{"compound": "SnGe₂O₆", "space_group": "C222", "method": "DFT (PBE)", "cell volume [Å³]": 335.2, "number of atoms in the cell": 18, "volume per atom [Å³]": 18.62}
{"compound": "Ca₂Al₃", "space_group": "Immm", "method": "MACE-MPA-0 (machine-learned potential)", "cell volume [Å³]": 245.1, "number of formula units Z": 2}
{"compound": "Ca2Mg4Te5S", "space_group": "C2/m", "method": "r2SCAN meta-GGA", "cell volume [Å³]": 642.8, "number of atoms in the cell": 24, "volume per atom [Å³]": 26.78}
{"compound": "ScIr4Al3", "space_group": "P4/mmm", "method": "r2SCAN meta-GGA", "cell volume [Å³]": 113.2, "number of atoms in the cell": 8}
{"compound": "Ta₄CdC₂P", "space_group": "Amm2", "method": "DFT (PBEsol)", "remark": "doubtful: it relaxed to a cell whose proportions differ from the given one's by over 8%", "cell volume [Å³]": 229.1, "number of atoms in the cell": 16}
{"compound": "Cs₄Ni₃O₅(O₂)", "space_group": "C2/m", "method": "r2SCAN+U", "cell volume [Å³]": 1286, "number of formula units Z": 4}
{"compound": "LuAc₂ScO₆", "space_group": "P2₁/c", "method": "HSE06 hybrid DFT", "cell volume (20 atoms) [Å³]": 292.2}
{"compound": "Hf₆MoCu", "space_group": "Pmmm", "method": "BEEF-vdW", "cell volume [Å³]": 160.9, "number of formula units Z": 1}
{"compound": "PmYCl₃", "space_group": "C2/m", "method": "r2SCAN+rVV10", "cell volume (20 atoms) [Å³]": 533.2}
{"compound": "BaAu₂SnSe₄", "space_group": "I222", "method": "r2SCAN meta-GGA", "cell volume [Å³]": 476.6, "number of formula units Z": 2}
{"compound": "CdInBiSe", "space_group": "R3m", "method": "r2SCAN meta-GGA", "cell volume (hexagonal axes) [Å³]": 405.2, "number of atoms in the cell": 12}
{"compound": "YMn₂Sn₂", "space_group": "Fmmm", "method": "r2SCAN meta-GGA", "remark": "doubtful: the cells may be in different spin or electronic states, so their differences needn't come from the stated change", "cell volume [Å³]": 450.6, "number of atoms in the cell": 20}
{"compound": "CePS₄", "space_group": "I4₁/acd", "method": "r2SCAN meta-GGA", "cell volume (96 atoms) [Å³]": 2370}
{"compound": "Li₃Ni₂Cu₃", "space_group": "P6̄2m", "method": "r2SCAN meta-GGA", "cell volume (8 atoms) [Å³]": 100.1, "volume per atom [Å³]": 12.51}
{"compound": "Al₂NP", "space_group": "R3m", "method": "revPBE", "cell volume (hexagonal axes) [Å³]": 186.6, "number of atoms in the cell": 12}
{"compound": "GdGaO₂", "space_group": "C2/m", "method": "r2SCAN meta-GGA", "cell volume [Å³]": 517.4, "number of formula units Z": 8}